Simulation summary

r²SCAN + SOC predicts that Ti3V2O9 (space group C2/c) has a V orbital magnetic moment (spin quantization axis along b) of -0.021 Bohr magnetons.
r²SCAN + SOC predicts that ZrTi2Te4 (space group C2/m) has a Ti orbital moment for magnetization along [0.09 0 1] of -0.009 Bohr magnetons, a Zr orbital magnetic moment (spin quantization axis along b) of -0.009 Bohr magnetons and a Ti orbital magnetic moment (spin quantization axis along b) of -0.020 Bohr magnetons.
r²SCAN + SOC predicts that HfFeAl (space group Imma) has a Fe orbital magnetic moment (spin quantization axis along b) of 0.067 Bohr magnetons and a Fe orbital moment for magnetization along the a axis of 0.096 Bohr magnetons.
r²SCAN + SOC predicts that TaV₅Mn₆ (space group Cmmm, #65) has a m_orb(Ta) for M ∥ c of -0.048 Bohr magnetons and a Ta orbital magnetic moment (spin quantization axis along b) of -0.050 Bohr magnetons.
r²SCAN + SOC predicts that La₂Co₂Ge₂N (space group C2/m, #12) has a Co orbital magnetic moment (spin quantization axis along b) of 0.049 Bohr magnetons and a N orbital magnetic moment (spin quantization axis along b) of 0.003 Bohr magnetons.
r²SCAN + SOC predicts that Zr₂Fe₃Sn (space group P6₃/mmc, #194) has a m_orb(Sn) for M ∥ c of 0.003 Bohr magnetons and a Sn orbital moment for magnetization along the a axis of 0.003 Bohr magnetons.
r²SCAN + SOC predicts that ScTaFeRu (space group F-43m, #216) has a m_orb(Ru) for M ∥ c of 0.003 Bohr magnetons and a Ru orbital moment for magnetization along the a axis of 0.003 Bohr magnetons.
r²SCAN + SOC predicts that CoIr₄Ga₃ (space group I4/mmm, #139) has a m_orb(Co) for M ∥ c of 0.092 Bohr magnetons and a Co orbital moment for magnetization along the a axis of 0.091 Bohr magnetons.
r²SCAN + SOC gives ZrTiFe₄ (space group F-43m, #216) a Zr orbital moment for magnetization along the a axis of -0.010 Bohr magnetons, a Ti orbital moment for magnetization along the a axis of -0.020 Bohr magnetons and a Fe orbital moment for magnetization along the a axis of 0.036 Bohr magnetons.
r²SCAN + SOC predicts that AlCrSbO6 (space group P42nm) has a m_orb(Cr) for M ∥ c of -0.027 Bohr magnetons.
r²SCAN + SOC predicts that Zr5Fe4Rh (space group P4/mmm) has a m_orb(Rh) for M ∥ c of 0.005 Bohr magnetons and a Rh orbital moment for magnetization along the a axis of -0.004 Bohr magnetons.
r²SCAN + SOC predicts that MnCoCuGa (space group F-43m, #216) has a Mn orbital moment for magnetization along the a axis of 0.008 Bohr magnetons, a Co orbital moment for magnetization along the a axis of 0.054 Bohr magnetons and a Cu orbital moment for magnetization along the a axis of 0.007 Bohr magnetons.